DFT results

Task: estimate the r2SCAN+rVV10 result for LiSc2Zr3Ni4CuPb2Sn3 (I-4m2).
Answer: unit cell volume 591.7 Å³ and number of atoms in the cell 32

Task: estimate the r2SCAN result for Zr$_{4}$MnBi$_{2}$ (I4/mcm, no. 140).
Answer: volume of the unit cell 669.2 Å³ and number of formula units Z 4

Q: What does PBEsol give for Zr$_{3}$PAs (Cmcm, no. 63)?
A: The conventional cell volume is 392.8 Å³, the number of formula units Z is 4 and the volume per atom is 19.64 Å³.

Q: What does r2SCAN+rVV10 give for BaRa$_{3}$Pd$_{2}$O$_{6}$ (C2, no. 5)?
A: The unit cell volume is 438.1 Å³ and the number of atoms in the cell is 24.

Task: estimate the B3PW91 result for InPOS$_{3}$ (P1, no. 1).
Answer: conventional cell volume (Z = 1) 144.6 Å³ and volume per atom 24.10 Å³

Q: What does MACE-MPA-0 (machine-learned potential) give for ZrTa$_{2}$Ti$_{3}$Ge$_{2}$Si (Amm2, no. 38)?
A: The unit cell volume is 298.6 Å³ and the number of atoms in the cell is 18.

Q: What does r2SCAN+D3(BJ) give for Bi$_{3}$InSe$_{6}$ (R3m, no. 160)?
A: The conventional cell volume (hexagonal axes) is 841.7 Å³ and the number of formula units Z is 3.

Task: estimate the MACE-MPA-0 (machine-learned potential) result for Li2SrTaNbO7 (P4/mmm).
Answer: cell volume V 297.8 Å³, number of atoms in the cell 24 and volume per atom 12.41 Å³

Task: estimate the MACE-MPA-0 (a learned potential that was trained on PBE), at its own relaxed structure and not DFT's result for zinc-blende GaSb (F$\bar{4}$3m, no. 216).
Answer: cell volume 238.6 Å³, number of atoms in the cell 8 and volume per atom 29.83 Å³

Q: What does r2SCAN give for Th$_{2}$Os$_{3}$Al$_{9}$ (Cmcm, no. 63)?
A: The cell volume V (56 atoms) is 969.9 Å³ and the volume per atom is 17.32 Å³.

Task: estimate the rev-vdW-DF2 result for TlBaPbBiAsF$_{5}$ (P3m1, no. 156).
Answer: unit cell volume 447.2 Å³ and number of formula units Z 2

Task: estimate the r2SCAN+rVV10 result for Cs2ZrI6 (Fm-3m).
Answer: volume of the conventional unit cell 1562 Å³ and number of formula units Z 4